DFT results

P6/mmm LaCu2(10-11) on Fm-3m LaS(100) | r2SCAN+rVV10 | work of separation: 1.41 J/m² | shortest distance across: 2.35 Å | contact potential: 1.13 eV
P63/mmc Ti2AlC(0001) on C2/m In2Ge2O7(110) | r2SCAN+rVV10 (remark: this method failed a lab check: work of separation) | work of separation: 4.26 J/m²
rhombohedral calcium carbonate (10$\bar{1}$1) covered by ferroelectric orthorhombic zirconia (210) | r2SCAN+rVV10 | work of separation: 1.42 J/m² | shortest distance across: 2.24 Å | interface dipole: 0.38 eV
Pm-3m YMg(100) on C2/m CuAl(001) | r2SCAN+rVV10 | work of separation: 3.07 J/m² | shortest distance across: 2.65 Å | contact potential: -1.45 eV
trigonal barium zincate (01$\bar{1}$2) covered by monoclinic alumina (100) | r2SCAN+rVV10 | work of separation: 1.37 J/m² | shortest distance across: 1.76 Å | interface dipole: 0.449 eV
hexagonal boron nitride (0001) covered by trigonal tellurium (10$\bar{1}$0) | r2SCAN+rVV10 | work of separation: 0.25 J/m² | shortest distance across: 3.45 Å | interface dipole: 0.22 eV
tetragonal silver orthosilicate (110) covered by tetragonal iron palladium (101) | r2SCAN+rVV10 (remark: this method failed a lab check: work of separation) | work of separation: 2.22 J/m²
Ta-terminated ε-Fe2N-structured ditantalum nitride (10$\bar{1}$1)–cobalt aluminide (110) interface | r2SCAN+rVV10 | work of separation: 4.12 J/m² | work of adhesion (at most twice the metal's surface energy): 4.12 J/m² | spacing: 1.88 Å
monoclinic CuNbO$_3$ (110) covered by orthorhombic dicalcium silicide (100) | r2SCAN+rVV10 | work of separation: 1.52 J/m² | shortest distance across: 2.22 Å | interface dipole: -2.74 eV
rhombohedral MoB2-structured molybdenum diboride (01$\bar{1}$2)–CuPd (110) interface | r2SCAN+rVV10 | work of separation: 3.47 J/m² | work of adhesion (at most twice the metal's surface energy): 3.47 J/m² | contact angle: 39 degrees | spacing: 1.71 Å
cubic ScPd$_3$ (100) covered by α-Pt$_2$Si (100) | r2SCAN+rVV10 | work of separation: 3.48 J/m² | shortest distance across: 2.40 Å | contact potential: 1.19 eV
tetragonal strontium peroxide (001) covered by monoclinic calcium orthovanadate (100) | r2SCAN+rVV10 | work of separation: 0.70 J/m² | shortest distance across: 2.27 Å | interface dipole: -0.02 eV